First-principles data

Calculations on BaMn4Sb12 (Im-3) with r2SCAN+rVV10 yield a quadrupole coupling size (Mn) of 2.63 MHz, a highest NQR line (Mn) of 0.696 MHz, a field gradient Vzz (Sb) of -19.9 ×10²¹ V/m², a field gradient's asymmetry (Sb) of 0.35, a quadrupole coupling size (Sb) of 261 MHz and a highest NQR line (Sb) of 76.4 MHz.
Calculations on Cs₂CaThS₄ (#10) with r2SCAN+rVV10 yield a quadrupole coupling size (Th) of 1590 MHz and a highest NQR line (Th) of 442 MHz.
Calculations on Ba₃MgTaNbO₉ (#156) with r²SCAN yield a quadrupole coupling size (Ta) of 201 MHz, a highest NQR line (Ta) of 43.0 MHz, a field gradient Vzz (Nb) of 1.11 ×10²¹ V/m², a field gradient's asymmetry (Nb) of 0.00, a quadrupole coupling size (Nb) of 8.58 MHz and a highest NQR line (Nb) of 1.43 MHz.
Calculations on CaPtGeSi₂ (#107) with r²SCAN yield a quadrupole coupling size (Ge) of 38.8 MHz, a highest NQR line (Ge) of 6.46 MHz and a field gradient Vzz (Si) of 4.89 ×10²¹ V/m².
With r²SCAN, we obtain for ilmenite-type CuVO3 (R-3) a quadrupole coupling size (V) of 4.75 MHz, a highest NQR line (V) of 1.02 MHz, a field gradient Vzz (O) of -2.93 ×10²¹ V/m², a field gradient's asymmetry (O) of 0.78, a quadrupole coupling size (O) of 1.81 MHz and a highest NQR line (O) of 0.497 MHz.
With r²SCAN, we obtain for Pd₄CuSb₂ (#123) a quadrupole coupling size (Cu) of 2.77 MHz and a highest NQR line (Cu) of 1.38 MHz.
Calculations on YNiRuB2 (I-4m2) with r²SCAN yield a quadrupole coupling size (B) of 0.951 MHz and a highest NQR line (B) of 0.515 MHz.
With r2SCAN+U, we obtain for Na₂TiV₂O₆ (#12) a quadrupole coupling size (Ti) of 12.9 MHz, a highest NQR line (Ti) of 2.72 MHz, a field gradient Vzz (V) of -6.13 ×10²¹ V/m², a field gradient's asymmetry (V) of 0.86, a quadrupole coupling size (V) of 7.71 MHz and a highest NQR line (V) of 1.52 MHz.
With r²SCAN, we obtain for LaMg₆In₂ (#123) a quadrupole coupling size (In) of 115 MHz and a highest NQR line (In) of 19.1 MHz.
With r2SCAN+rVV10, we obtain for BaSrBiF₂ (#107) a quadrupole coupling size (Sr) of 7.44 MHz, a highest NQR line (Sr) of 1.24 MHz, a field gradient Vzz (Bi) of -73.8 ×10²¹ V/m², a field gradient's asymmetry (Bi) of 0.00, a quadrupole coupling size (Bi) of 753 MHz and a highest NQR line (Bi) of 126 MHz.
With r²SCAN, we obtain for Cs₂NaAmF₆ (#225) a quadrupole coupling size (Na) of 0.180 MHz, a highest NQR line (Na) of 0.090 MHz, a field gradient Vzz (F) of 1.38 ×10²¹ V/m² and a field gradient's asymmetry (F) of 0.14.
Calculations on MnInAlTe₄ (#82) with r2SCAN+rVV10 yield a quadrupole coupling size (In) of 14.0 MHz, a highest NQR line (In) of 2.33 MHz, a field gradient Vzz (Al) of 0.46 ×10²¹ V/m², a field gradient's asymmetry (Al) of 0.00, a quadrupole coupling size (Al) of 1.62 MHz and a highest NQR line (Al) of 0.486 MHz.
With r²SCAN, we obtain for SrAg2TiS4 (I222) a quadrupole coupling size (S) of 7.85 MHz and a highest NQR line (S) of 3.93 MHz.
With r²SCAN, we obtain for NaAlGe (#129) a quadrupole coupling size (Al) of 1.14 MHz, a highest NQR line (Al) of 0.341 MHz, a field gradient Vzz (Ge) of -0.84 ×10²¹ V/m², a field gradient's asymmetry (Ge) of 0.00, a quadrupole coupling size (Ge) of 3.96 MHz and a highest NQR line (Ge) of 0.660 MHz.
Calculations on ScTiAl₆ (#123) with r²SCAN yield a quadrupole coupling size (Ti) of 5.02 MHz and a highest NQR line (Ti) of 1.08 MHz.
With r2SCAN+rVV10, we obtain for KNaSrBr₄ (#74) a quadrupole coupling size (Na) of 1.55 MHz, a highest NQR line (Na) of 0.852 MHz, a field gradient Vzz (Sr) of 4.64 ×10²¹ V/m², a field gradient's asymmetry (Sr) of 0.46, a quadrupole coupling size (Sr) of 34.2 MHz and a highest NQR line (Sr) of 5.60 MHz.
With r²SCAN, we obtain for SrO (strontium oxide) (#194) a quadrupole coupling size (O) of 0.699 MHz and a highest NQR line (O) of 0.210 MHz.
With r2SCAN+U, we obtain for Li₄Cu₃AcF₁₂ (#204) a quadrupole coupling size (Cu) of 41.2 MHz, a highest NQR line (Cu) of 20.9 MHz, a field gradient Vzz (Ac) of 0.00 ×10²¹ V/m², a field gradient Vzz (F) of 5.32 ×10²¹ V/m² and a field gradient's asymmetry (F) of 0.07.
Calculations on NaV2SbO8 (C2/m) with r²SCAN yield a quadrupole coupling size (V) of 3.35 MHz, a highest NQR line (V) of 0.659 MHz, a field gradient Vzz (Sb) of -1.78 ×10²¹ V/m², a field gradient's asymmetry (Sb) of 0.91, a quadrupole coupling size (Sb) of 23.4 MHz and a highest NQR line (Sb) of 6.28 MHz.
Calculations on SrMgAu2Zn2 (P-3m1) with r²SCAN yield a quadrupole coupling size (Mg) of 3.43 MHz, a highest NQR line (Mg) of 1.03 MHz, a field gradient Vzz (Zn) of 6.14 ×10²¹ V/m², a field gradient's asymmetry (Zn) of 0.00, a quadrupole coupling size (Zn) of 18.1 MHz and a highest NQR line (Zn) of 5.44 MHz.
With r²SCAN, we obtain for Rb₂Zn₃GeP₄ (#21) a quadrupole coupling size (Ge) of 9.92 MHz, a highest NQR line (Ge) of 1.65 MHz, a field gradient Vzz (P) of 6.00 ×10²¹ V/m² and a field gradient's asymmetry (P) of 0.01.
Calculations on Hf₂Ti₄In₂N (#139) with r²SCAN yield a quadrupole coupling size (Ti) of 47.5 MHz, a highest NQR line (Ti) of 10.2 MHz, a field gradient Vzz (In) of -1.80 ×10²¹ V/m², a field gradient's asymmetry (In) of 0.62, a quadrupole coupling size (In) of 33.6 MHz and a highest NQR line (In) of 5.43 MHz.
With r²SCAN, we obtain for Ba₂Au₄Ga₃Bi (#115) a quadrupole coupling size (Bi) of 346 MHz and a highest NQR line (Bi) of 57.7 MHz.
With r²SCAN, we obtain for Rb₂Sr₂UO₆ (#12) a quadrupole coupling size (Sr) of 66.6 MHz, a highest NQR line (Sr) of 11.1 MHz, a field gradient Vzz (U) of 35.8 ×10²¹ V/m² and a field gradient's asymmetry (U) of 0.34.